{"formula": "MoOS", "sg": "F-43m", "xc": "DFT-PBEsol", "remark": "another spin order may be lower", "total spin moment [μB/formula unit]": 2.00}
{"formula": "HgTeSe2", "sg": "P21", "xc": "HSE06+D3", "total spin moment [μB/formula unit]": 0.00}
{"formula": "nitratine (NaNO3)", "sg": "R-3c", "xc": "r2SCAN+rVV10", "total spin moment [μB/formula unit]": 0.00}
{"formula": "Mo2HgF6", "sg": "No. 225", "xc": "r2SCAN+U", "total spin moment [μB/formula unit]": 0.00}
{"formula": "CaBeAs2", "sg": "P21/m", "xc": "DFT-r2SCAN", "total spin moment [μB/formula unit]": 0.00}
{"formula": "GdAu2S4O16", "sg": "No. 12", "xc": "DFT-r2SCAN", "total spin moment [μB/formula unit]": 8.00}
{"formula": "La2Ru2I", "sg": "P63/mmc", "xc": "DFT-PBEsol", "total spin moment [μB/formula unit]": 0.00}
{"formula": "MnY2S4", "sg": "No. 227", "xc": "DFT-r2SCAN", "total spin moment [μB/formula unit]": 0.00}
{"formula": "Os2Mo", "sg": "No. 12", "xc": "DFT-r2SCAN", "total spin moment [μB/formula unit]": 0.00}
{"formula": "Nb3TaB4O16", "sg": "No. 115", "xc": "DFT-r2SCAN", "total spin moment [μB/formula unit]": 0.00}
{"formula": "Re2Tl3OBr10", "sg": "No. 139", "xc": "r2SCAN+rVV10", "total spin moment [μB/formula unit]": 0.00}
{"formula": "Nb2CoCa3O9", "sg": "No. 14", "xc": "DFT-r2SCAN", "total spin moment [μB/formula unit]": 0.00}
{"formula": "Mn3CoNi4", "sg": "I4/mmm", "xc": "DFT-r2SCAN", "remark": "another spin order may be lower", "total spin moment [μB/formula unit]": 14.39}
{"formula": "Hf2CS2", "sg": "No. 166", "xc": "HSE06+D3", "total spin moment [μB/formula unit]": 0.00}
{"formula": "SnLi4", "sg": "No. 12", "xc": "r2SCAN+rVV10", "total spin moment [μB/formula unit]": 0.00}
{"formula": "SrCl2·2H2O", "sg": "No. 15", "xc": "r2SCAN+rVV10", "total spin moment [μB/formula unit]": 0.00}